LiCoNbO4 in P4322 / HSE03 (remark: another spin order may be lower) / magnetic moment 3.00 μB per formula unit
HfVS4 in P-3m1 / r²SCAN+D3(BJ)-ATM (remark: another spin order may be lower) / magnetic moment per formula unit 1.00 μB